Q: What does r²SCAN shifted to the HSE06 gap + spin-orbit coupling give for Cs4Na2BiSb in P-6m2, No. 187?
A: The calculated E_onset − E_g is 0.43 eV, the lowest photon energy with direct absorption coefficient α_dir ≥ 10 μm⁻¹ is 1.48 eV, the direct optical absorption coefficient α at λ = 589 nm is 28 per μm and the ideal solar cell efficiency for a 0.5 μm thick absorber with direct absorption only is 9.7 %.

Q: What does r²SCAN+rVV10 shifted to the HSE06 gap give for K3TlBi2S6 in C2/m, No. 12?
A: The calculated E_onset − E_g is 0.29 eV, the lowest photon energy with direct absorption coefficient α_dir ≥ 10 μm⁻¹ is 2.36 eV, the direct optical absorption coefficient α at λ = 589 nm is 0.035 per μm and the ideal solar cell efficiency for a 0.5 μm thick absorber with direct absorption only is 15.9 %.

Q: What does r²SCAN+rVV10 shifted to the HSE06 gap give for CeTeI in Pmmn, No. 59?
A: The calculated E_onset − E_g is 0.60 eV, the lowest photon energy with direct absorption coefficient α_dir ≥ 10 μm⁻¹ is 3.83 eV, the direct optical absorption coefficient α at λ = 589 nm is 0.00 per μm and the ideal solar cell efficiency for a 0.5 μm thick absorber with direct absorption only is 4.1 %.

Q: What does r²SCAN+U shifted to the HSE06 gap give for Ce2Ti2SiO9 in C2/m, No. 12?
A: The calculated E_onset − E_g is 0.01 eV, the lowest photon energy with direct absorption coefficient α_dir ≥ 10 μm⁻¹ is 5.34 eV, the direct optical absorption coefficient α at λ = 589 nm is 4.0 per μm and the ideal solar cell efficiency for a 0.5 μm thick absorber with direct absorption only is 16.3 %.

Q: What does r²SCAN+rVV10 shifted to the HSE06 gap give for YAgSnTe3 in P21/m, No. 11?
A: The calculated E_onset − E_g is 0.65 eV, the lowest photon energy with direct absorption coefficient α_dir ≥ 10 μm⁻¹ is 2.12 eV, the direct optical absorption coefficient α at λ = 589 nm is 9.0 per μm and the ideal solar cell efficiency for a 0.5 μm thick absorber with direct absorption only is 19.0 %.

Q: What does r²SCAN+U+rVV10 shifted to the HSE06 gap give for NaBaMnCl6 in C2?
A: The calculated E_onset − E_g is 0.05 eV, the lowest photon energy with direct absorption coefficient α_dir ≥ 10 μm⁻¹ is 3.49 eV, the direct optical absorption coefficient α at λ = 589 nm is 5.0 per μm and the ideal solar cell efficiency for a 0.5 μm thick absorber with direct absorption only is 15.8 %.

Task: estimate the r²SCAN+rVV10 shifted to the HSE06 gap result for C14H11N3S2 in P-1, No. 2.
Answer: calculated E_onset − E_g 0.07 eV, lowest photon energy with direct absorption coefficient α_dir ≥ 10 μm⁻¹ 1.84 eV and ideal solar cell efficiency for a 0.5 μm thick absorber with direct absorption only 25.0 %

Q: What does r²SCAN+rVV10 shifted to the HSE06 gap give for Sn4SiS6 in Cc, No. 9?
A: The calculated E_onset − E_g is 0.06 eV, the lowest photon energy with direct absorption coefficient α_dir ≥ 10 μm⁻¹ is 2.34 eV, the direct optical absorption coefficient α at λ = 589 nm is 6.1 per μm and the ideal solar cell efficiency for a 0.5 μm thick absorber with direct absorption only is 22.5 %.

Q: What does r²SCAN shifted to the HSE06 gap + spin-orbit coupling give for Ag3Bi7S12 in C2/m, No. 12?
A: The calculated E_onset − E_g is 0.10 eV, the lowest photon energy with direct absorption coefficient α_dir ≥ 10 μm⁻¹ is 1.59 eV, the direct optical absorption coefficient α at λ = 589 nm is 31 per μm and the ideal solar cell efficiency for a 0.5 μm thick absorber with direct absorption only is 22.0 %.

Task: estimate the r²SCAN shifted to the HSE06 gap result for K4TcO5 in I4.
Answer: calculated E_onset − E_g 0.04 eV, lowest photon energy with direct absorption coefficient α_dir ≥ 10 μm⁻¹ 2.33 eV, direct optical absorption coefficient α at λ = 589 nm 0.00 per μm and ideal solar cell efficiency for a 0.5 μm thick absorber with direct absorption only 5.6 %

Q: What does r²SCAN shifted to the HSE06 gap give for Cd3ZnO4 in Pmn21?
A: The calculated E_onset − E_g is 0.00 eV, the lowest photon energy with direct absorption coefficient α_dir ≥ 10 μm⁻¹ is 1.81 eV, the direct optical absorption coefficient α at λ = 589 nm is 12 per μm and the ideal solar cell efficiency for a 0.5 μm thick absorber with direct absorption only is 32.9 %.

Task: estimate the r²SCAN+rVV10 shifted to the HSE06 gap result for Cs2Zr7CI18 in R-3, No. 148.
Answer: calculated E_onset − E_g 0.10 eV, lowest photon energy with direct absorption coefficient α_dir ≥ 10 μm⁻¹ 1.46 eV, direct optical absorption coefficient α at λ = 589 nm 0.072 per μm and ideal solar cell efficiency for a 0.5 μm thick absorber with direct absorption only 3.1 %

Q: What does r²SCAN+rVV10 shifted to the HSE06 gap give for C14H14Cl2N2OZn in P-1, No. 2?
A: The calculated E_onset − E_g is 0.15 eV, the lowest photon energy with direct absorption coefficient α_dir ≥ 10 μm⁻¹ is 2.85 eV, the direct optical absorption coefficient α at λ = 589 nm is 0.00 per μm and the ideal solar cell efficiency for a 0.5 μm thick absorber with direct absorption only is 7.3 %.

Q: What does r²SCAN+rVV10 shifted to the HSE06 gap give for Ba3ScP3 in P21/c, No. 14?
A: The calculated E_onset − E_g is 0.08 eV, the lowest photon energy with direct absorption coefficient α_dir ≥ 10 μm⁻¹ is 2.21 eV, the direct optical absorption coefficient α at λ = 589 nm is 4.1 per μm and the ideal solar cell efficiency for a 0.5 μm thick absorber with direct absorption only is 20.3 %.

Task: estimate the r²SCAN shifted to the HSE06 gap result for InHfRuO6 in P42nm, No. 102.
Answer: calculated E_onset − E_g 0.23 eV, lowest photon energy with direct absorption coefficient α_dir ≥ 10 μm⁻¹ 2.92 eV, direct optical absorption coefficient α at λ = 589 nm 0.00 per μm and ideal solar cell efficiency for a 0.5 μm thick absorber with direct absorption only 14.0 %

Q: What does r²SCAN+rVV10 shifted to the HSE06 gap give for RbBiMnSe3 in P21/m, No. 11?
A: The calculated E_onset − E_g is 0.26 eV, the lowest photon energy with direct absorption coefficient α_dir ≥ 10 μm⁻¹ is 3.06 eV, the direct optical absorption coefficient α at λ = 589 nm is 0.00 per μm and the ideal solar cell efficiency for a 0.5 μm thick absorber with direct absorption only is 11.0 %.